## CaY₆Nb₆O₁₈ in #148
DFT (r2SCAN) results
shear modulus: 53 GPa
Young's modulus: 141 GPa

## CaLaPt4 in Immm
DFT (PBEsol) results
lowest optical phonon at the zone centre (negative if imaginary): 21.19 cm⁻¹

## LiNiBr₄ in #82
hybrid DFT (HSE06) results
remark: not the ground state
density: 3.197 g/cm³
mean distance to the nearest neighbour: 2.345 Å
lattice constant a: 6.208 Å
lattice constant c: 10.38 Å
mean distance from the Ni site to its 4 nearest neighbours: 2.302 Å

## Cd₃PrBi₂ in #164
MACE-MPA-0 (machine-learned potential) results
bulk modulus: 45 GPa